DFT results

With GGA-PBEsol, we obtain for trigonal Hg3Zn3Se4Te2 (space group P3m1, trigonal) a unit cell volume of 329.5 Å³, a number of formula units Z of 1 and a volume per atom of 27.46 Å³.

Calculations on trigonal Cd2SeTe (space group P3m1, trigonal) with LAK yield a unit cell volume of 135.5 Å³ and a number of formula units Z of 1.